First-principles data

PBEsol+DMFT run on trigonal Rh₃SbZn₂ in P3̄m1, No. 164 finished: electronic specific-heat coefficient γ = 7.710 mJ/(mol K²)
PBEsol+DMFT run on Ca3Cu2O5 in Immm, -0.5% biaxial strain in the (010) plane (remark: doubtful: the run may have ended in a false, metastable or unconverged electronic or spin state) finished: electronic specific-heat coefficient γ = 29.45 mJ/(mol K²)